We ran HSE03 on Mo2CuAl (P4/mmm, no. 123) and found that its unit cell volume is 57.44 Å³ and its number of formula units Z is 1.
We ran DFT-r2SCAN on Pb16FeZr15O48 (P1) and found that its cell volume is 1152 Å³, its number of atoms in the cell is 80 and its volume per atom is 14.40 Å³.
We ran DFT-HSE06 on Ca2HfO4 (Pbca) and found that its unit cell volume (28 atoms) is 385.8 Å³ and its volume per atom is 13.78 Å³.
We ran r2SCAN+rVV10 on high-temperature germanium diselenide and found that its cell volume (Z = 16) is 1411 Å³.